Calculated properties

Formula & Space group & System & Functional & Lattice specific heat Cv at 298 K (harmonic phonons, ML potential) [J/(mol K)] \\
\hline
BaCaSn2Sb4 & P21/m & - & PET-MAD, harmonic, at constant volume, on a structure that the potential relaxed and DFT didn't & 195.2 \\
Sr₃IrO₅ & C2/c & - & PET-OMat, harmonic, at constant volume, on a structure that the potential relaxed and DFT didn't & 191.7 \\
Ba₅SbI₄ & I4/m & - & a learned potential, harmonic, at constant volume, without any electrons' part, on a structure that the potential relaxed and DFT didn't & 246 \\
BiGa₂O₅ & Pnma & - & PET-MAD, harmonic, at constant volume, on a structure that the potential relaxed and DFT didn't & 154.4 \\
Ba3GaTiN4 & C2/c & - & PET-MAD, harmonic, at constant volume, on a structure that the potential relaxed and DFT didn't & 188.1 \\
Dy₃Ga₅O₁₂ (DyGG) & Ia3̄d & - & a learned potential, harmonic, at constant volume, without any electrons' part, on a structure that the potential relaxed and DFT didn't & 378 \\
TiAlAs2 & Pmn21 & - & PET-MAD, harmonic, at constant volume, on a structure that the potential relaxed and DFT didn't & 90.0 \\
HfNi4As4 & I41/amd & - & PET-OMat, harmonic, at constant volume, on a structure that the potential relaxed and DFT didn't & 211.5 \\
InWN3 & C2/m & - & PET-MAD, harmonic, at constant volume, on a structure that the potential relaxed and DFT didn't & 93.0 \\
SrMn₃HfN₅ & P4/nmm & - & PET-OMat, harmonic, at constant volume, on a structure that the potential relaxed and DFT didn't & 201 \\
CsNO₃ (caesium nitrate) & Pmmn & - & a learned potential, harmonic, at constant volume, on a structure that the potential relaxed and DFT didn't & 84.5 \\
SrZr₂VN₅ & Pnma & - & PET-MAD, harmonic, at constant volume, on a structure that the potential relaxed and DFT didn't & 170.1 \\
Rh₄Pt₄Si₃B & P4̄3m & element: B & a learned potential, harmonic, at constant volume, on a structure that the potential relaxed and DFT didn't & 268 \\
ScWAs₃ & Cm & - & PET-MAD, harmonic, at constant volume, on a structure that the potential relaxed and DFT didn't & 117.5 \\
ZnTiN₂ (zinc titanium nitride) & P3m1 & - & a learned potential, harmonic, at constant volume, without any electrons' part, on a structure that the potential relaxed and DFT didn't & 74.8 \\
Ge₂WO₅ & Cc & - & PET-MAD, harmonic, at constant volume, on a structure that the potential relaxed and DFT didn't & 156.0 \\